DFT results

| Compound | Space group | Method | Result |
|---|---|---|---|
| Zr₃N₃Br₂Cl | C2/m | r2SCAN+rVV10 | cell volume V 660.6 Å³; number of atoms in the cell 36 |
| CoBaSiO₄ | Pm | r2SCAN+U | cell volume V (Z = 2) 211.8 Å³ |
| B1 CdO | - | optB86b-vdW | cell volume V 106.3 Å³; number of formula units Z 4 |
| iron indium tin oxide (Fe₂In₃Sn₃O₇) | R3m | r2SCAN+rVV10 | cell volume V (hexagonal axes, 45 atoms) 739.4 Å³; volume per atom 16.43 Å³ |
| AlB2-type ScB2 | P6/mmm | PBE | cell volume V 30.07 Å³; number of atoms in the cell 3 |
| intermetallic Cu₃Ag₃Sn₂ | Pm | PET-OMat-S (machine-learned potential) | cell volume V 146.8 Å³; number of formula units Z 1 |
| SnAgGe₂Te₄ | P2/m | r2SCAN+rVV10 | cell volume V 213.8 Å³; number of atoms in the cell 8; volume per atom 26.73 Å³ |
| HfGaZn | Imma | PET-OMat-S (machine-learned potential) | cell volume V 200.2 Å³; number of atoms in the cell 12 |
| Li₁₃N₃S₂ | Amm2 | r2SCAN+rVV10 | cell volume V (36 atoms) 385.6 Å³ |
| Li₅OBr₃ | Cmmm | PBE | cell volume V (18 atoms) 334.4 Å³; volume per atom 18.58 Å³ |
| iridium boride (IrB₂) | C2/m | r²SCAN | cell volume V (6 atoms) 56.10 Å³; volume per atom 9.350 Å³ |
| RbTaW6S14 | P-6 | r2SCAN+rVV10 | cell volume V (Z = 1) 527.8 Å³; volume per atom 23.99 Å³ |
| intermetallic Y₁₂Ni₆Sn | Im3̄ | r²SCAN | cell volume V (38 atoms) 922.6 Å³; volume per atom 24.28 Å³ |
| Be₂LiBS₄ | Pmn2₁ | PBE | cell volume V (16 atoms) 236.3 Å³; volume per atom 14.77 Å³ |
| Al₆N₅As | Cm | PBEsol | cell volume V (Z = 2) 288.1 Å³ |
| Ni5Ge3 | C2/c | r²SCAN | cell volume V 387.5 Å³; number of atoms in the cell 32 |
| calcium nickel germanide (Ca₃Ni₂Ge₇) | Cmmm | r²SCAN | cell volume V 451.7 Å³; number of atoms in the cell 24 |
| ordered In₀.₇₅Al₀.₂₅P | P3m1 | SevenNet-l3i5+D3(BJ) (machine-learned potential) | cell volume V 193.6 Å³; number of atoms in the cell 8 |
| GaSbBN₃ | P3m1 | PBE | cell volume V (Z = 2) 134.6 Å³ |
| Zn6S5Se | P31m | Stillinger-Weber (force field) | cell volume V 245.5 Å³; number of atoms in the cell 12 |
| EuSrSi₃Ge | Imm2 | PET-OMat-S (machine-learned potential) | cell volume V 272.2 Å³; number of formula units Z 2; volume per atom 22.68 Å³ |
| Ag2CdSiSe3Te | Cm | r2SCAN-L | cell volume V (16 atoms) 438.6 Å³; volume per atom 27.41 Å³ |
| ζ-Ta₄C₃ | R3̄m | r²SCAN | cell volume V (hexagonal axes, 21 atoms) 257.9 Å³ |
| cobalt nickel silicide (CoNiSi₂) | P2₁ | PBEsol | cell volume V 86.24 Å³; number of atoms in the cell 8; volume per atom 10.78 Å³ |